Within HSE06, SnZn2AuSr [Imm2] is found to have a unit cell volume (10 atoms) of 228.5 Å³. Within PBEsol, BaSi4 [I4/mmm] is found to have a cell volume V (10 atoms) of 208.8 Å³ and a volume per atom of 20.88 Å³. Sn2BiO6 [P42/mnm] was studied in r2SCAN+rVV10, where its unit cell volume equals 235.3 Å³ and its number of formula units Z equals 2. Within PBE, GeSi3 [R3m] is found to have a volume of the conventional unit cell (hexagonal axes) of 254.5 Å³ and a number of atoms in the cell of 12. Within PBEsol, In3GaPSb2As [Pm] is found to have a volume of the unit cell (8 atoms) of 231.8 Å³ and a volume per atom of 28.97 Å³. PtLaGeSi [Cmcm] was studied in optB88-vdW, where its unit cell volume (Z = 4) equals 336.2 Å³. Within PET-OMAD-S (machine-learned potential), Nb2TaN3 [P-62m] is found to have a unit-cell volume of 125.3 Å³ and a number of atoms in the cell of 12. SnIn4S4 [Pa-3] was studied in PET-MAD-S 1.6 (machine-learned potential), where its unit-cell volume equals 1966 Å³, its number of formula units Z equals 8 and its volume per atom equals 27.31 Å³. Within PBEsol, K2NiF4-type Ca2GeO4 is found to have a conventional cell volume of 163.1 Å³, a number of formula units Z of 2 and a volume per atom of 11.65 Å³. GeF4 [I-43m] was studied in rev-vdW-DF2, where its volume of the conventional unit cell equals 166.4 Å³, its number of formula units Z equals 2 and its volume per atom equals 16.64 Å³. Within SevenNet-l3i5 (machine-learned potential), PbCdBaO4 [I4mm] is found to have a cell volume V (Z = 2) of 239.1 Å³ and a volume per atom of 17.08 Å³. Within rev-vdW-DF2, TbB2 [P6/mmm] is found to have a cell volume of 36.48 Å³ and a number of formula units Z of 1. Within r2SCAN+rVV10, MnCdS2 [R3m] is found to have a cell volume (hexagonal axes) of 277.1 Å³ and a number of atoms in the cell of 12. Ru2Ra3O9 [R-3c] was studied in r2SCAN, where its conventional cell volume (hexagonal axes, 84 atoms) equals 1284 Å³. Nb3Ta5Ba2O12 [Fmmm] was studied in r2SCAN, where its unit cell volume (88 atoms) equals 1148 Å³. Mg3CdSe4 [R-3m] was studied in PBEsol, where its unit cell volume (hexagonal axes) equals 499.2 Å³ and its number of formula units Z equals 3. Al2In3AsSb4 [R3m] was studied in LDA, where its cell volume (hexagonal axes, 30 atoms) equals 908.1 Å³ and its volume per atom equals 30.27 Å³. MnS [P63/mmc] was studied in PBEsol, where its unit cell volume (Z = 2) equals 53.63 Å³ and its volume per atom equals 13.41 Å³. GdRh2 [Fd-3m] was studied in r2SCANh, where its unit cell volume equals 423.4 Å³ and its number of formula units Z equals 8. Within r2SCAN, Cu5Au6In [P2/m] is found to have a unit cell volume (12 atoms) of 184.0 Å³ and a volume per atom of 15.33 Å³. TiPd5Sb [P4/mmm] was studied in PET-OMat-S (machine-learned potential), where its cell volume V equals 119.2 Å³, its number of atoms in the cell equals 7 and its volume per atom equals 17.03 Å³. C2H8ClNOPb [P-1] was studied in rVV10, where its unit cell volume (28 atoms) equals 348.9 Å³ and its volume per atom equals 12.46 Å³. MnNbSi [P-62m] was studied in r2SCAN, where its unit-cell volume equals 129.4 Å³, its number of atoms in the cell equals 9 and its volume per atom equals 14.38 Å³. Within HSE06, CuYBaSe3 [Cmcm] is found to have a cell volume of 623.8 Å³ and a number of formula units Z of 4. NbTaRuC [P-6m2] was studied in r2SCAN, where its volume of the conventional unit cell equals 110.2 Å³ and its number of atoms in the cell equals 8. AlGaIn2O6 [R3] was studied in PBE, where its unit-cell volume (hexagonal axes) equals 333.4 Å³ and its number of formula units Z equals 3. Al4Pt2Ru [R-3m] was studied in PET-OMAD-S (machine-learned potential), where its cell volume V (hexagonal axes, Z = 3) equals 314.1 Å³ and its volume per atom equals 14.95 Å³. Within SevenNet-l3i5 (machine-learned potential), CaCu5-type LaNi5 [P6/mmm] is found to have a cell volume (Z = 1) of 85.45 Å³. Within mBEEF, NbBaSbO6 [Cm] is found to have a unit cell volume (18 atoms) of 287.6 Å³. orthorhombic tridymite (SiO2) [C2221] was studied in MACE-MPA-0 (machine-learned potential), where its unit cell volume equals 379.2 Å³ and its number of atoms in the cell equals 24. Within r2SCANh, Sb2Te3 [R-3c] is found to have a cell volume V (hexagonal axes) of 1076 Å³, a number of atoms in the cell of 30 and a volume per atom of 35.86 Å³. Within SevenNet-l3i5 (machine-learned potential), HfBa2GeO6 [P4/mmm] is found to have a unit cell volume (10 atoms) of 137.7 Å³.